Computed values

Task: estimate the DFT (r2SCAN) result for La8RuAu2 [C2/m].
Answer: interband contribution to ε_2 at 0.5 eV 91, interband contribution to ε_2 at 0.75 eV 61, interband contribution to ε_2 at 1 eV 50, interband contribution to ε_2 at 1.25 eV 38, interband contribution to ε_2 at 1.5 eV 29 and interband contribution to ε_2 at 2 eV 20

Task: estimate the DFT (r2SCAN) result for CuAu2Zn4 [R-3m].
Answer: interband contribution to ε_2 at 3 eV 7.2 and interband contribution to ε_2 at 5 eV 4.1

Task: estimate the DFT (r2SCAN) result for BaNi4Ga6 [P-6m2].
Answer: interband contribution to ε_2 at 0.5 eV 81, interband contribution to ε_2 at 0.75 eV 73, interband contribution to ε_2 at 1 eV 45, interband contribution to ε_2 at 1.25 eV 33, interband contribution to ε_2 at 1.5 eV 27 and interband contribution to ε_2 at 2 eV 16

Task: estimate the DFT (r2SCAN) result for CaLaAg2 [P4/mmm].
Answer: interband contribution to ε_2 at 3 eV 7.1 and interband contribution to ε_2 at 5 eV 4.8